Crystal	Space group	System	Method	S (600 K, doping 1e+18 cm⁻³) [μV/K]	S (600 K, doping 1e+19 cm⁻³) [μV/K]	S (600 K, doping 1e+20 cm⁻³) [μV/K]	S (600 K, doping 1e+21 cm⁻³) [μV/K]
BaSn2O2(OH)2	P21/m	electrons	HSE06+SOC	-619	-421	-231	-88